Calculated properties

crystal  space group  theory  remark  result
Mn2FeSi  #139  PBEsol  doubtful  total spin moment 2.01 μB/formula unit
Mn2FeGe3  #65  N12  -  total magnetic moment 5.22 μB/formula unit